According to r2SCAN with hybrid band edges, amorphous Ta0.7Sc0.3O2.2 on 4H-SiC (remark: a learned potential made the glass) has a hole barrier of 2.204 eV.